Simulation summary

Task: estimate the r2SCAN result for VTi2B2C2 (R3m).
Answer: volume of the unit cell (hexagonal axes) 191.1 Å³ and number of atoms in the cell 21

Q: What does rev-vdW-DF2 give for Cu3N (Pm-3m)?
A: The unit cell volume is 56.30 Å³ and the number of formula units Z is 1.

Task: estimate the r2SCAN result for VO2 (C2/m).
Answer: volume of the unit cell (Z = 16) 580.8 Å³

Q: What does PBE+U give for CaMn3Ni4O12 (Im-3)?
A: The unit cell volume is 400.0 Å³ and the number of formula units Z is 2.